First-principles data

When BaTa2O6 in P-31m is calculated with PBEsol, the volume of the conventional unit cell is 138.9 Å³ and the number of formula units Z is 1. We ran r²SCAN on TlAgMnSnBr6 in R3 and found that its volume of the conventional unit cell (hexagonal axes, Z = 3) is 937.3 Å³. When orthorhombic BaGe6 in Cmcm is calculated with r²SCAN, the volume of the conventional unit cell (Z = 4) is 646.5 Å³. When tetragonal PtRhSrGe2 in I-4m2 is calculated with r²SCAN, the volume of the conventional unit cell (10 atoms) is 192.9 Å³. We ran PBEsol on monoclinic Nb2Sc5O12 in C2/m and found that its volume of the conventional unit cell is 433.1 Å³ and its number of atoms in the cell is 38. We ran r²SCAN on tetragonal Ti2ZrHfN4 in P4mm and found that its volume of the conventional unit cell is 86.43 Å³ and its number of atoms in the cell is 8. When hexagonal Al2Ti in P6222 is calculated with PBEsol, the volume of the conventional unit cell (9 atoms) is 148.4 Å³ and the volume per atom is 16.49 Å³. We ran r2SCAN+rVV10 on K2SiP2 in Ibam and found that its volume of the conventional unit cell is 532.6 Å³ and its number of formula units Z is 4. When rhombohedral MnCdSeTe in R3m is calculated with PBEsol (remark: not the ground state), the volume of the conventional unit cell (hexagonal axes, 12 atoms) is 346.0 Å³. We ran r²SCAN on orthorhombic Hf2CaO5 in Cmcm and found that its volume of the conventional unit cell (32 atoms) is 460.2 Å³. When tetragonal BiNaTe2 in P4/mmm is calculated with AM05, the volume of the conventional unit cell is 124.8 Å³ and the number of formula units Z is 1. When rhombohedral SnBaO3 in R-3c is calculated with MACE-MPA-0 (machine-learned potential), the volume of the conventional unit cell (hexagonal axes, Z = 6) is 439.5 Å³ and the volume per atom is 14.65 Å³. We ran vdW-DF2 on orthorhombic SnMgSrSe4 in Fdd2 and found that its volume of the conventional unit cell is 7130 Å³ and its number of atoms in the cell is 224. We ran BEEF-vdW on tetragonal Al2ZnMo in I4/mmm and found that its volume of the conventional unit cell (Z = 2) is 120.2 Å³. When tetragonal Au4Ti in I4/m is calculated with PET-MAD-S 1.6 (machine-learned potential), the volume of the conventional unit cell is 170.5 Å³ and the number of formula units Z is 2. We ran MACE-MPA-0 (machine-learned potential) on tetragonal AuCs3Cl2 in I4/mmm and found that its volume of the conventional unit cell is 542.4 Å³, its number of atoms in the cell is 12 and its volume per atom is 45.20 Å³. We ran r²SCAN on trigonal Sn5ZnSr in P3m1 and found that its volume of the conventional unit cell is 2484 Å³ and its number of atoms in the cell is 77. We ran r2SCAN+rVV10 on monoclinic CrPSe4 in C2/m and found that its volume of the conventional unit cell (Z = 2) is 257.0 Å³ and its volume per atom is 21.42 Å³. We ran MACE-MPA-0 (machine-learned potential) on monoclinic SnMgSi2O7 in C2 and found that its volume of the conventional unit cell is 255.9 Å³ and its number of formula units Z is 2. We ran rVV10 on orthorhombic CH4N2S in P21212 and found that its volume of the conventional unit cell (Z = 2) is 170.5 Å³. We ran r2SCAN+U on monoclinic NiLa2GeO6 in C2/m and found that its volume of the conventional unit cell (Z = 2) is 235.2 Å³. When orthorhombic AgLiLa4Mg6 in Fmm2 is calculated with HSEsol, the volume of the conventional unit cell is 1283 Å³, the number of formula units Z is 4 and the volume per atom is 26.73 Å³. When Ir2CuZn in C2/m is calculated with r²SCAN, the volume of the conventional unit cell (8 atoms) is 107.8 Å³. We ran HSE06 on cubic V3TaC4 in Pm-3m and found that its volume of the conventional unit cell is 75.10 Å³ and its number of atoms in the cell is 8.